DFT results

According to HSE06 hybrid DFT, a complex of scandium incorporated on the aluminum sublattice and scandium incorporated on the aluminum sublattice (Sc_Al–Sc_Al) in AlN has a binding energy Eb (energy released on pairing) for EF at the VBM of -0.01 eV, a binding energy Eb (energy released on pairing) for EF at midgap of -0.01 eV, a binding energy Eb (energy released on pairing) for EF at the CBM of 0.36 eV and a binding energy Eb (energy released on pairing) for neutral pair from neutral constituents of -0.01 eV.

According to r2SCAN meta-GGA, BaCuO2(O2) (P-1) (remark: without LO-TO splitting) has a highest optical phonon frequency at Γ of 1180 cm^-1.

According to r2SCAN meta-GGA, Rb2GdGaSi4O12 (C2/c) has a ⟨q_Bader⟩(Rb) of 0.89 e, a ⟨q_Bader⟩(Gd) of 2.26 e, a ⟨q_Bader⟩(Ga) of 2.00 e, a ⟨q_Bader⟩(Si) of 3.33 e and a ⟨q_Bader⟩(O) of -1.61 e.

At the r2SCAN+rVV10 level, CaYAgTe3 (Pnma) shows an average vibrational frequency of the silver atoms of 85 cm^-1, an average vibrational frequency of the calcium atoms of 137 cm^-1, an average vibrational frequency of the yttrium atoms of 132 cm^-1 and an average vibrational frequency of the tellurium atoms of 100 cm^-1.

At the r2SCAN+rVV10 level, La8Ir3Te4S (R-3m) shows a DOS(EF) of 0.75 per eV per atom.

At the DFT (PBEsol) level, B4P3As (I-42m) (-3% uniaxial strain along [001], other dimensions held) shows an average nearest-neighbor distance of 1.949 angstrom, a d_min(As–first shell) of 2.033 angstrom and a longest As–neighbour distance in the first coordination sphere of 2.033 angstrom.

At the r2SCAN meta-GGA level, In5Ga2As2Sb5 (R3m) shows a unit-cell edge length a of 4.463 angstrom, a c lattice constant of 76.68 angstrom, a calculated density of 5.546 g cm⁻³, an average nearest-neighbor distance of 2.684 angstrom, a d_min(In–first shell) of 2.643 angstrom and a longest In–neighbour distance in the first coordination sphere of 2.849 angstrom.

According to DFT-LDA, MgB2O4 (C2/c) has a calculated electronic band gap of 6.97 eV.

At the r2SCAN+rVV10 with HSE06 band edges level, a ZrO2(11-1) (P21/c)/YTaO4(11-1) (P2/c) heterostructure shows a VBM of ZrO2 relative to YTaO4 of 0.289 eV and a CBM of ZrO2 relative to YTaO4 of -0.142 eV.

At the r2SCAN meta-GGA level, Fe2Se3 (C2/m) shows a Curie point temperature of 462 K, a mean-field ordering temperature of 824 K, a Curie–Weiss θ of -1420 K and a bandwidth of the spin-wave dispersion of 131 meV.

At the r2SCAN+rVV10 level, Pt(110) (Fm-3m) deposited on Ag2O(110) (Pn-3m) (remark: this method failed a lab check: work of separation) shows an interfacial work of separation of 2.41 J m-2.

According to r2SCAN meta-GGA, Ti2NiP2 (P63/mmc) has an average volume per atom of 13.9 Å^3/atom.

According to r2SCAN meta-GGA, Y2MgFe2 (Cmmm) has an E_form of 0.06 eV atom⁻¹.

At the r2SCAN meta-GGA level, K3SmSi2O7 (P63/mcm) shows an effective hole mass parallel to the ab plane of 1.7 m0 and a hole effective mass along [001] of 12 m0.

According to PET-OMat-S (machine-learned potential), Fe2CoPd (I4/mmm) has a K0 of 141 GPa.

According to HSE06 hybrid DFT, the (10-12) surface of In2Se3 (P-3m1) (ending in Se over In, from the bulk band edges) has a surface ionization potential of 6.04 eV.

According to r2SCAN meta-GGA, LaY9Si8 (P21) has a 3p-projected electron count per Si site in the occupied bands of 3.1 and a normalized first moment of the occupied Si 3p projected density of states about EF of -2.43 eV.

At the r2SCAN+rVV10 with HSE06 band edges level, magnesium incorporated on the copper sublattice (Mg_Cu) in sulvanite Cu3NbTe4 (at the allowed chemical potentials that minimize its formation energy) (remark: further charges may be stable) shows an energy of formation for net charge +1 with the electron chemical potential at the VBM of 0.39 eV and an energy of formation for net charge 0 with the electron chemical potential at the VBM of 1.41 eV.

According to r2SCAN meta-GGA, Hf2Cr3Si4 (P21/c) has a DOS(EF) of 0.31 per eV per atom.

At the r2SCAN meta-GGA level, Ra2ScAmO6 (Fm-3m) shows an electron density-of-states effective mass of 15 m0, a conduction-band effective DOS at 300 K of 1.5e+21 cm⁻³, a separation between the lowest conduction band and the next one of the same spin of 0.01 eV, an effective mass of holes of 4.0 m0, a mdh* of 6.1 m0 and a 300 K effective density of valence-band states NV of 3.8e+20 cm⁻³.

According to r2SCAN meta-GGA, Sc3Ru3Ge2As (P-62m) has a Drude plasma energy ħΩ_p of 4.02 eV, an rms band velocity at the Fermi level of 5.00 ×10⁵ m/s, a ρ0λ product of 15.4 ×10⁻¹⁶ Ω m², a min. plasma freq. of 1.14 eV, a largest principal value of ωp of 6.77 eV and a resistivity scaling figure of merit ρλ for the best axis of 5.41 ×10⁻¹⁶ Ω m².

According to r2SCAN+rVV10, LaPd3(111) (Pm-3m) deposited on MoSe2(0001) (P63/mmc) (remark: this method failed a lab check: work of separation) has an interfacial work of separation of 1.04 J m-2.

At the HSE06 with spin–orbit coupling level, holes in Ba2SeO5 (I4mm) (remark: The holes are so heavy that they may hop rather than move in bands, which the calculation assumes) shows a Seebeck coefficient at 900 K and a carrier concentration of 1e+18 cm⁻³ of 824 μV K⁻¹, a Seebeck coefficient at 900 K and a carrier concentration of 1e+19 cm⁻³ of 626 μV K⁻¹, a Seebeck coefficient at 900 K and a carrier concentration of 1e+20 cm⁻³ of 427 μV K⁻¹ and a Seebeck coefficient at 900 K and a carrier concentration of 1e+21 cm⁻³ of 227 μV K⁻¹.

According to r2SCAN meta-GGA, CaIrTeO6 (P-31c) has an energy above hull (E_hull) of 33 meV atom⁻¹, an E_coh of 4.76 eV atom⁻¹, a calculated density of 6.42 g cm⁻³ and a formation enthalpy with spin-orbit coupling of -1.597 eV atom⁻¹.

At the r2SCAN meta-GGA level, Ca2HgSSe2 (Cmc21) shows a directional harmonic mean hole mass ⟨1/mh*⟩⁻¹ of 0.973 m0.

According to r2SCAN meta-GGA, LiAcO2 (Cmcm) has a 6d-projected electron count per Ac site in the occupied bands of 1.1, an Ac 6d-band center vs. VBM (occupied states) of -2.01 eV, a 5f-projected electron count per Ac site in the occupied bands of 0.4, an Ac 5f-band center vs. VBM (occupied states) of -1.47 eV, a 2p-projected electron count per O site in the occupied bands of 4.9 and an O 2p-band center vs. VBM (occupied states) of -1.48 eV.

According to HSE06 with spin–orbit coupling, holes in antiperovskite Sr3SbN (Pm-3m) has a Seebeck coefficient at 900 K and a carrier concentration of 1e+18 cm⁻³ of 494 μV K⁻¹, a Seebeck coefficient at 900 K and a carrier concentration of 1e+19 cm⁻³ of 372 μV K⁻¹, a Seebeck coefficient at 900 K and a carrier concentration of 1e+20 cm⁻³ of 198 μV K⁻¹ and a Seebeck coefficient at 900 K and a carrier concentration of 1e+21 cm⁻³ of 91 μV K⁻¹.

At the r2SCAN meta-GGA level, Sc3Zn2Ga (P4/mmm) shows an interband contribution to ε2 at 0.5 eV of 9.9, an interband contribution to ε2 at 0.75 eV of 4.5, an interband contribution to ε2 at 1 eV of 10, an interband contribution to ε2 at 1.25 eV of 23, an interband contribution to ε2 at 1.5 eV of 28 and an interband contribution to ε2 at 2 eV of 22.

According to r2SCAN meta-GGA, NaTl2Al3F12 (R-3m) has an energy above hull (E_hull) of 0.0 meV atom⁻¹, an E_coh of 4.86 eV atom⁻¹, a calculated density of 4.96 g cm⁻³ and a formation enthalpy with spin-orbit coupling of -3.365 eV atom⁻¹.

According to HSE06 hybrid DFT, CsSn3Sb3 (Pnma) has a total magnetic moment per atom of 0.00 Bohr magnetons per atom.

According to r2SCAN meta-GGA, K2SrBe2F8 (R-3m) has an average QTAIM atomic volume of K of 17.1 Å3, an average QTAIM atomic volume of Sr of 16.9 Å3, an average QTAIM atomic volume of Be of 1.3 Å3 and an average QTAIM atomic volume of F of 14.5 Å3.

At the r2SCAN meta-GGA level, Ca2ScHfAs4 (P2/m) shows a shear modulus G of 40.5 GPa, a modulus of elasticity in tension of 103 GPa, a transverse contraction ratio of 0.26, a calculated density of 5.44 g cm⁻³, a bulk modulus B of 72.7 GPa and an AU of 1.1.